solid CuAl; r2SCAN; volume change on forming from the elements 0.0821 %; heat of formation -46.0 kJ/mol; energy above competing phases -6.4 kJ/mol; Young's modulus 196 GPa; bulk modulus 127 GPa; shear modulus 79 GPa